First-principles data

Formula & Space group & Method & Remark & Result \\
\hline
tetragonal TlCuF$_3$ & No. 140 & r²SCAN & - & net moment 0.00 μB/formula unit \\
orthorhombic ThNi$_4$Pt & No. 65 & r²SCAN & - & net magnetic moment 1.36 μB/formula unit \\
TmCuGe & P63mc & r²SCAN & 4f moments left out & total spin moment 0.00 μB per formula unit \\
hexagonal FePt & No. 187 & r²SCAN & another spin order may be lower & net magnetic moment per formula unit 3.25 μB \\